Within r2SCAN, trigonal BaZr(AsO$_4$)$_2$ (P-3) is found to have a K/μ of 1.22, a longitudinal speed of sound of 3.96 km s⁻¹, a shear wave velocity of 2.48 km s⁻¹, a mean sound velocity v$_m$ of 2.73 km s⁻¹, a Debye temperature of 324 K and an amorphous limit of the lattice thermal conductivity of 0.79 W/mK.
Within r2SCAN shifted to the HSE06 gap, monoclinic La(SeO$_3$)F (P2$_1$/m) is found to have a refractive index nearly perpendicular to (100) at a wavelength of 589 nm of 1.60, a refractive index n along [010] at λ = 589 nm of 1.73 and a n (λ = 589 nm, E at 10° to c) of 1.77.
Within r2SCAN with spin–orbit coupling, chalcopyrite CuAlSe2 (I-42d) is found to have an electrical conductivity per relaxation time σ/τ of the undoped material at 900 K of 0.00066 ×10¹⁸ per Ω m s.
monoclinic BaZnAs$_2$O$_5$ (C2/c) was studied in r2SCAN, where its atomic volume equals 17.2 Å^3/atom.